Computed values

Task: estimate the r2SCAN result for Rb3NpO4(OH)2·H2O (P21/c).
Answer: effective mass of holes in the a direction 7.4 m_0 and hole effective mass along the b axis 24 m_0

Q: What does r2SCAN give for monoclinic Li4O6SbSc (#5)?
A: The hole mass 9° off [101] is 1.4 m_0, the hole mass 8° off [10−1] is 5.0 m_0 and the hole effective mass along the b axis is 9.8 m_0.